First-principles data

Within r²SCAN+rVV10 with HSE06 band edges, Mg substituting for Al in InGaAlSb₃ (Imm2) (under the most favorable growth conditions for the defect) is found to have a ΔEf(q = 0) with the Fermi energy at the VBM of 0.71 eV and a ΔEf(q = -1) with the Fermi energy at the VBM of 0.73 eV. Within r²SCAN with HSE06 band edges, La vacancy in LaZnSbO (P4/nmm) (in the growth that favours it most) is found to have a ΔEf(q = 0) with the Fermi energy at the VBM of 2.01 eV, a ΔEf(q = -1) with the Fermi energy at the VBM of 2.02 eV, a ΔEf(q = -2) with the Fermi energy at the VBM of 2.07 eV and a ΔEf(q = -3) with the Fermi energy at the VBM of 2.18 eV. Within r²SCAN with HSE06 band edges, Al substituting for Sn in kesterite Cu₂ZnSnSe₄ (under the most favorable growth conditions for the defect) is found to have a ΔEf(q = 0) with the Fermi energy at the VBM of 0.66 eV and a ΔEf(q = -1) with the Fermi energy at the VBM of 0.69 eV. A H interstitial in K₃AlP₂ (P1̄) (under the most favorable growth conditions for the defect) was studied in r²SCAN+rVV10 with HSE06 band edges (remark: further charges may be stable), where its ΔEf(q = +1) with the Fermi energy at the VBM equals 0.00 eV and its ΔEf(q = -1) with the Fermi energy at the VBM equals 1.07 eV. Eu on Na's site in Na3Tm2InSe6 (C2/m) (site 4g at 0 0.33 0, in the growth that favours it most) was studied in r²SCAN+rVV10 with HSE06 band edges (remark: further charges may be stable), where its ΔEf(q = +3) with the Fermi energy at the VBM equals -0.73 eV, its ΔEf(q = +2) with the Fermi energy at the VBM equals -1.68 eV, its ΔEf(q = +1) with the Fermi energy at the VBM equals -1.11 eV and its ΔEf(q = 0) with the Fermi energy at the VBM equals 1.00 eV. Within r²SCAN with HSE06 band edges, a native N interstitial in alpha-Ge₃N₄ (μi fixed by the host's decomposition phases) (remark: further charges may be stable) is found to have a ΔEf(q = +1) with the Fermi energy at the VBM of 2.27 eV, a ΔEf(q = 0) with the Fermi energy at the VBM of 4.91 eV, a ΔEf(q = -1) with the Fermi energy at the VBM of 7.25 eV and a ΔEf(q = -2) with the Fermi energy at the VBM of 10.43 eV. Within r²SCAN with HSE06 band edges, Dy on Ag's site in AgSnO(PO4) (C2/c) (in equilibrium with the phases into which the crystal would decompose) (remark: further charges may be stable) is found to have a ΔEf(q = +2) with the Fermi energy at the VBM of -0.73 eV. Within r²SCAN+rVV10 with HSE06 band edges, a vacancy on the Al sublattice in In₇AlP₈ (F4̄3m) (under the most favorable growth conditions for the defect) (remark: further charges may be stable) is found to have a ΔEf(q = +1) with the Fermi energy at the VBM of 1.62 eV, a ΔEf(q = 0) with the Fermi energy at the VBM of 2.98 eV, a ΔEf(q = -1) with the Fermi energy at the VBM of 4.16 eV, a ΔEf(q = -2) with the Fermi energy at the VBM of 5.26 eV and a ΔEf(q = -3) with the Fermi energy at the VBM of 6.00 eV. Pd substituting for Zr in t-ZrO₂ (under the most favorable growth conditions for the defect) was studied in r²SCAN with HSE06 band edges, where its ΔEf(q = +4) with the Fermi energy at the VBM equals -2.24 eV, its ΔEf(q = +1) with the Fermi energy at the VBM equals 1.25 eV, its ΔEf(q = 0) with the Fermi energy at the VBM equals 2.40 eV, its ΔEf(q = -2) with the Fermi energy at the VBM equals 7.92 eV and its ΔEf(q = -3) with the Fermi energy at the VBM equals 11.82 eV. Within r²SCAN+rVV10 with HSE06 band edges, a vacancy on the Te sublattice in HgZnTe₂ (P4̄m2) (under the most favorable growth conditions for the defect) (remark: further charges may be stable) is found to have a ΔEf(q = +2) with the Fermi energy at the VBM of 1.09 eV, a ΔEf(q = 0) with the Fermi energy at the VBM of 1.43 eV, a ΔEf(q = -1) with the Fermi energy at the VBM of 2.57 eV, a ΔEf(q = -2) with the Fermi energy at the VBM of 3.77 eV and a ΔEf(q = -3) with the Fermi energy at the VBM of 4.96 eV. Sb substituting for Sn in K₃Na₂SnP₃ (Cmce) (under the most favorable growth conditions for the defect) was studied in r²SCAN+rVV10 with HSE06 band edges, where its ΔEf(q = +1) with the Fermi energy at the VBM equals 0.18 eV. Mo on V's site in Cu6NbVTe8 (P-42m) (in the growth that favours it most) was studied in r²SCAN+rVV10 with HSE06 band edges (remark: further charges may be stable), where its ΔEf(q = +1) with the Fermi energy at the VBM equals -0.35 eV and its ΔEf(q = -1) with the Fermi energy at the VBM equals 2.02 eV. P on Al's site in wurtzite AlN (P63mc) (in the growth that favours it most) was studied in r²SCAN with HSE06 band edges, where its ΔEf(q = +2) with the Fermi energy at the VBM equals -4.40 eV, its ΔEf(q = +1) with the Fermi energy at the VBM equals 0.37 eV, its ΔEf(q = 0) with the Fermi energy at the VBM equals 3.76 eV, its ΔEf(q = -1) with the Fermi energy at the VBM equals 8.66 eV, its ΔEf(q = -2) with the Fermi energy at the VBM equals 13.36 eV and its ΔEf(q = -3) with the Fermi energy at the VBM equals 19.02 eV. A vacancy on the Se sublattice in Sb₁₆Se₂₁S₃ (P1̄) (2i site at (0.39, 0.7, 0.71), under the growth conditions most favorable for the defect) was studied in r²SCAN+rVV10 with HSE06 band edges (remark: further charges may be stable), where its ΔEf(q = +2) with the Fermi energy at the VBM equals -0.58 eV, its ΔEf(q = +1) with the Fermi energy at the VBM equals 0.52 eV and its ΔEf(q = 0) with the Fermi energy at the VBM equals 1.02 eV. Within r²SCAN with HSE06 band edges, Li substituting for Hg in Ag₂HgGeS₄ (I4̄2m) (under the most favorable growth conditions for the defect) is found to have a ΔEf(q = +1) with the Fermi energy at the VBM of 1.01 eV, a ΔEf(q = 0) with the Fermi energy at the VBM of 0.86 eV and a ΔEf(q = -1) with the Fermi energy at the VBM of 0.91 eV. A H interstitial in SrCuAs (P6₃/mmc) (under the most favorable growth conditions for the defect) was studied in r²SCAN with HSE06 band edges, where its ΔEf(q = 0) with the Fermi energy at the VBM equals 0.81 eV and its ΔEf(q = -1) with the Fermi energy at the VBM equals 0.82 eV. Within r²SCAN+rVV10 with HSE06 band edges, a native S interstitial in BiPS₄ (Ibca) (under the most favorable growth conditions for the defect) is found to have a ΔEf(q = +2) with the Fermi energy at the VBM of -1.52 eV, a ΔEf(q = +1) with the Fermi energy at the VBM of 0.06 eV, a ΔEf(q = 0) with the Fermi energy at the VBM of 0.95 eV, a ΔEf(q = -1) with the Fermi energy at the VBM of 3.93 eV and a ΔEf(q = -2) with the Fermi energy at the VBM of 5.17 eV. Within r²SCAN with HSE06 band edges, a H interstitial in Zr(PO₄)F (C2/c) (under the most favorable growth conditions for the defect) is found to have a ΔEf(q = +1) with the Fermi energy at the VBM of -2.40 eV and a ΔEf(q = -1) with the Fermi energy at the VBM of 6.12 eV. Cr substituting for Ga in CuPt-ordered InGaP₂ (under the most favorable growth conditions for the defect) was studied in r²SCAN with HSE06 band edges, where its ΔEf(q = +1) with the Fermi energy at the VBM equals 1.19 eV, its ΔEf(q = 0) with the Fermi energy at the VBM equals 1.29 eV, its ΔEf(q = -1) with the Fermi energy at the VBM equals 2.16 eV and its ΔEf(q = -2) with the Fermi energy at the VBM equals 3.90 eV. Within r²SCAN with HSE06 band edges, Al on Si's site in Cu2HgSiTeS3 (Cm) (in the growth that favours it most) (remark: further charges may be stable) is found to have a ΔEf(q = -1) with the Fermi energy at the VBM of 1.22 eV. Within r²SCAN with HSE06 band edges, F substituting for S in ZnGa₂S₄ (P4̄2m) (under the most favorable growth conditions for the defect) (remark: further charges may be stable) is found to have a ΔEf(q = +1) with the Fermi energy at the VBM of -0.48 eV, a ΔEf(q = 0) with the Fermi energy at the VBM of 1.84 eV and a ΔEf(q = -1) with the Fermi energy at the VBM of 4.03 eV. Within r²SCAN with HSE06 band edges, a vacancy on the O sublattice in BiCuOSe (P4/nmm) (under the most favorable growth conditions for the defect) (remark: further charges may be stable) is found to have a ΔEf(q = 0) with the Fermi energy at the VBM of 1.44 eV. Within r²SCAN with HSE06 band edges, N on O's site in MoTeO6 (R-3) (in equilibrium with the phases into which the crystal would decompose) is found to have a ΔEf(q = +3) with the Fermi energy at the VBM of -1.17 eV, a ΔEf(q = +2) with the Fermi energy at the VBM of 0.69 eV and a ΔEf(q = -1) with the Fermi energy at the VBM of 6.61 eV. Within r²SCAN with HSE06 band edges, Sb substituting for Ge in ZnAl₂GeN₄ (I4̄2m) (μi fixed by the host's decomposition phases) is found to have a ΔEf(q = +1) with the Fermi energy at the VBM of 0.14 eV. As substituting for Ge in SrGeO₃ (P1̄) (2i site at (0.24, 0.2, 0.86), under the growth conditions most favorable for the defect) was studied in r²SCAN with HSE06 band edges, where its ΔEf(q = +1) with the Fermi energy at the VBM equals -2.46 eV, its ΔEf(q = 0) with the Fermi energy at the VBM equals 1.46 eV and its ΔEf(q = -1) with the Fermi energy at the VBM equals 4.70 eV. N on Se's site in LiTbSe2 (R-3m) (in the growth that favours it most) was studied in r²SCAN with HSE06 band edges (remark: further charges may be stable), where its ΔEf(q = 0) with the Fermi energy at the VBM equals 2.25 eV and its ΔEf(q = -1) with the Fermi energy at the VBM equals 2.43 eV. Ho on Ga's site in Ga4SnSb2Se (I-42m) (in the growth that favours it most) was studied in r²SCAN+rVV10 with HSE06 band edges, where its ΔEf(q = +2) with the Fermi energy at the VBM equals 3.19 eV, its ΔEf(q = 0) with the Fermi energy at the VBM equals 2.86 eV and its ΔEf(q = -1) with the Fermi energy at the VBM equals 4.18 eV. Within r²SCAN with HSE06 band edges, Cr substituting for Zn in SrCaZnP₂ (Cmc2₁) (under the most favorable growth conditions for the defect) is found to have a ΔEf(q = +3) with the Fermi energy at the VBM of 0.91 eV, a ΔEf(q = +2) with the Fermi energy at the VBM of 0.33 eV, a ΔEf(q = +1) with the Fermi energy at the VBM of 0.27 eV, a ΔEf(q = 0) with the Fermi energy at the VBM of 0.47 eV and a ΔEf(q = -1) with the Fermi energy at the VBM of 1.16 eV. F substituting for Se in wurtzite-stannite Cu₂ZnSiSe₄ (Wyck. 2a, frac. coords. 0 0.35 0.87, most defect-favoring growth limit) was studied in r²SCAN with HSE06 band edges, where its ΔEf(q = +1) with the Fermi energy at the VBM equals 1.06 eV and its ΔEf(q = -1) with the Fermi energy at the VBM equals 3.41 eV. N on O's site in Ba2AlNbO6 (Fm-3m) (in the growth that favours it most) was studied in r²SCAN with HSE06 band edges, where its ΔEf(q = +1) with the Fermi energy at the VBM equals 0.83 eV, its ΔEf(q = 0) with the Fermi energy at the VBM equals 2.30 eV and its ΔEf(q = -1) with the Fermi energy at the VBM equals 4.00 eV. Within r²SCAN with HSE06 band edges, Al substituting for Mg in MgZn₄S₅ (P3m1) (Wyck. 1a, frac. coords. 0 0 0.2, most defect-favoring growth limit) is found to have a ΔEf(q = +1) with the Fermi energy at the VBM of -2.25 eV, a ΔEf(q = 0) with the Fermi energy at the VBM of 1.15 eV and a ΔEf(q = -1) with the Fermi energy at the VBM of 5.08 eV. Ge vacancy in Y3CuGeSe7 (P63) (in the growth that favours it most) was studied in r²SCAN with HSE06 band edges (remark: further charges may be stable), where its ΔEf(q = +2) with the Fermi energy at the VBM equals 1.61 eV, its ΔEf(q = +1) with the Fermi energy at the VBM equals 2.34 eV, its ΔEf(q = 0) with the Fermi energy at the VBM equals 3.27 eV, its ΔEf(q = -2) with the Fermi energy at the VBM equals 5.13 eV, its ΔEf(q = -3) with the Fermi energy at the VBM equals 6.60 eV and its ΔEf(q = -4) with the Fermi energy at the VBM equals 7.94 eV.